Computed values

## BaCaTi₂O₆ in I4̄2m
SevenNet-0 (machine-learned potential) results
unit-cell volume: 247.7 Å³
number of formula units Z: 2

## Al3Ge2 in P4/mbm
r2SCAN results
cell volume (Z = 2): 174.4 Å³

## germanium diiodide (GeI₂) in R3̄m
rev-vdW-DF2 results
volume of the unit cell (hexagonal axes): 323.5 Å³
number of atoms in the cell: 9
volume per atom: 35.94 Å³

## Sr2Mg(BO3)2 in C2/m
PBE results
volume of the unit cell: 257.2 Å³
number of formula units Z: 2
volume per atom: 11.69 Å³

## 3C-silicon carbide in F4̄3m
r2SCAN-L results
unit cell volume (8 atoms): 82.60 Å³

## Zr₅CdPb₃ in P6₃/mcm
r2SCAN results
cell volume: 409.0 Å³
number of formula units Z: 2

## CsInS₂ in C2
r2SCAN+rVV10 results
unit cell volume (96 atoms): 2981 Å³
volume per atom: 31.05 Å³

## β-gallium(II) selenide in P6₃/mmc
LDA results
conventional cell volume: 188.7 Å³
number of formula units Z: 4

## ZrMoPd₆ in Pmm2
EAM (force field) results
cell volume: 130.1 Å³
number of formula units Z: 1

## Hf₂SnPbO₈ in C2
r2SCAN results
volume of the conventional unit cell (Z = 2): 279.8 Å³
volume per atom: 11.66 Å³

## Sr₆O₃N₂ in C2/m
PBE results
unit-cell volume: 458.7 Å³
number of formula units Z: 2

## HfVSn₂S₈ in P3m1
r2SCAN+D3(BJ) results
volume of the conventional unit cell (Z = 1): 257.7 Å³
volume per atom: 21.48 Å³

## YTh₂ in P3̄m1
r2SCAN+D4 results
unit cell volume (Z = 1): 96.45 Å³

## Y₂BeO₄ in Fddd
r2SCAN results
unit cell volume: 687.1 Å³
number of atoms in the cell: 56

## Si₂CGe in Fmm2
PBEsol results
unit cell volume (Z = 4): 261.8 Å³

## Mo₂W₂PdPt₇ in Pmm2
r2SCAN results
conventional cell volume: 181.8 Å³
number of formula units Z: 1

## NbWMo4 in C2/m
r2SCAN results
unit cell volume: 192.2 Å³
number of formula units Z: 2

## CuAu-I ordered InGaAs2 in P-4m2
r2SCAN results
unit-cell volume (4 atoms): 102.1 Å³

## Cr₅O₉ in C2/c
r2SCAN+U results
unit cell volume: 540.4 Å³
number of formula units Z: 4

## Cs₂RbBiF₆ in P2₁/c
r2SCAN results
volume of the conventional unit cell: 466.0 Å³
number of atoms in the cell: 20

## BaMoWO6 in P-31c
r2SCAN results
volume of the unit cell: 278.8 Å³
number of formula units Z: 2

## NaCuCl2 in P3m1
r2SCAN+D3(BJ) results
conventional cell volume: 91.30 Å³
number of formula units Z: 1

## WCo in P-6m2
MACE-MPA-0 (machine-learned potential) results
unit cell volume (Z = 1): 26.62 Å³
volume per atom: 13.31 Å³

## C14H24Pb2 in C2/m
rVV10 results
unit cell volume: 874.0 Å³
number of formula units Z: 2
volume per atom: 10.92 Å³